Simulation summary

| crystal | symmetry | method | result |
|---|---|---|---|
| Mn2Zn5Ga | Pbam | hybrid DFT (HSE06) | unit cell volume (16 atoms) 241.6 Å³ |
| CdZn$_3$SeTe$_3$ | Cm, monoclinic | Stillinger-Weber (force field) | conventional cell volume 451.7 Å³; number of atoms in the cell 16 |